NbNi2Rh (Pmmn); DFT (r2SCAN); resistivity × MFP, worst axis 26.6 ×10⁻¹⁶ Ω m²
tetragonal PdRh4Sn3Sr2 (P-4m2, #115); DFT (r2SCAN); resistivity × MFP, worst axis 67.0 ×10⁻¹⁶ Ω m²
tetragonal InPt4Rh4 (I4/mmm, #139); DFT (r2SCAN); resistivity × MFP, worst axis 7.40 ×10⁻¹⁶ Ω m²; charge-current spin polarization Pj 20 %
Ba3Ga2SnGe (Imm2); DFT (r2SCAN); resistivity × MFP, worst axis 325 ×10⁻¹⁶ Ω m²
tetragonal P2Pd7Te (I4/mmm, #139); DFT (r2SCAN); resistivity × MFP, worst axis 40.6 ×10⁻¹⁶ Ω m²
rhombohedral Au4Mg3 (R-3, #148); DFT (r2SCAN); resistivity × MFP, worst axis 13.0 ×10⁻¹⁶ Ω m²
rhombohedral Nd3Pt2 (R-3, #148); DFT (r2SCAN); resistivity × MFP, worst axis 27.9 ×10⁻¹⁶ Ω m²
orthorhombic Au3Ca2Sn (Fmmm, #69); DFT (r2SCAN); resistivity × MFP, worst axis 30.5 ×10⁻¹⁶ Ω m²
orthorhombic MoNbTaV (Imm2, #44); DFT (r2SCAN); resistivity × MFP, worst axis 12.0 ×10⁻¹⁶ Ω m²; charge-current spin polarization Pj 8 %
triclinic H3Li4O16P4V2 (P1, #1); r²SCAN+U; resistivity × MFP, worst axis 416 ×10⁻¹⁶ Ω m²; charge-current spin polarization Pj 100 %
monoclinic NiSnTe4 (P2/m, #10); r²SCAN+rVV10; resistivity × MFP, worst axis 39.2 ×10⁻¹⁶ Ω m²
tetragonal CrMo2W (P4mm, #99); DFT (r2SCAN); resistivity × MFP, worst axis 10.3 ×10⁻¹⁶ Ω m²; charge-current spin polarization Pj -24 %